Calculated properties

Crystal  Space group  Case  Theory  Remark  Result
Ca2Au4InGa3  P-4m2  -  r2SCAN  metallic, and in good metals electrons carry most of the heat  bulk/shear modulus ratio 4.00; longitudinal sound velocity 3.40 km/s; shear-wave speed c_s 1.47 km/s; Debye velocity 1.66 km/s; Debye temperature θ_D 179 K; κ_ph,min 0.46 W/(m K)
Ba₃CrN₃  P6₃/m  u: 7.0, double counting: following, bands: r2scan, kelvin: 600  r2SCAN+DMFT at 600 K with U = 7 eV  -  magnetic-ion character at the poorer band edge in DMFT, set to 0 if gapless or if a wide band determines the gap 0.00 %